r2SCAN predicts that Cu11Zn4GeSe16 (space group R3m) has a ρλ of 31.3 10⁻¹⁶ Ω m², a minimum ρλ over the transport axes of 26.2 10⁻¹⁶ Ω m², a (ρλ)_max (worst axis) of 51.3 10⁻¹⁶ Ω m² and a current spin polarization P (majority minus minority) of 0.00 %.